According to r2SCAN, CoSrSi in P4/nmm has a highest phonon energy of 49 meV. According to r2SCAN, NiAl3 in Pnma has a highest phonon energy of 52 meV. According to PBEsol on HSE06 bands with spin–orbit coupling, hole transport in 1T-zirconium disulfide in P-3m1 has a highest phonon energy of 43 meV. According to r2SCAN, Sc3SiS2 in Immm has a highest phonon energy of 46 meV. According to r2SCAN, ZnYGe in P6_3/mmc has a highest phonon energy of 31 meV. According to r2SCAN, NdZn5 in P6/mmm has a highest phonon energy of 31 meV. At the PBEsol with spin–orbit coupling level, WTa3 in P4/mmm shows a highest phonon energy of 23 meV. According to r2SCAN, Ir3TbB2 in P6/mmm has a highest phonon energy of 90 meV. According to PBEsol on HSE06 bands, electrons in MgS in F-43m has a highest phonon energy of 54 meV. According to r2SCAN, CuSr2O4 in I4/mmm has a highest phonon energy of 70 meV. According to r2SCAN, NbScB4 in Immm has a highest phonon energy of 110 meV. At the r2SCAN level, Zn3Rh2Sr2 in C2/m shows a highest phonon energy of 28 meV.